First-principles data

Within HSE06 hybrid DFT, cubic Co3Te4V (P-43m, no. 215) is found to have a conventional cell volume of 171.7 Å³ and a number of atoms in the cell of 8.

Within DFT (PBEsol), Y5In3O12 (P1) is found to have a unit cell volume of 263.9 Å³, a number of atoms in the cell of 20 and a volume per atom of 13.20 Å³.

WMoO6 (P21/m) was studied in r²SCAN+rVV10, where its unit cell volume equals 215.5 Å³, its number of formula units Z equals 2 and its volume per atom equals 13.47 Å³.

orthorhombic PrPt (Cmcm, no. 63) was studied in r2SCAN meta-GGA, where its unit cell volume equals 197.4 Å³ and its number of formula units Z equals 4.

Within r2SCAN meta-GGA, orthorhombic BF5Sr (Amm2, no. 38) is found to have a unit-cell volume (14 atoms) of 171.2 Å³.

orthorhombic rubidium hydride (RbH) (Cmcm, no. 63) was studied in HSE06 hybrid DFT, where its unit cell volume (Z = 4) equals 205.8 Å³ and its volume per atom equals 25.72 Å³.

Within r2SCAN meta-GGA, monoclinic calcium metaniobate (CaNb2O6) (C2/m, no. 12) is found to have a conventional cell volume of 248.7 Å³ and a number of formula units Z of 2.

orthorhombic Al3As3Bi2In2 (Imm2, no. 44) was studied in PET-OMat-S (machine-learned potential), where its unit-cell volume (Z = 2) equals 591.4 Å³.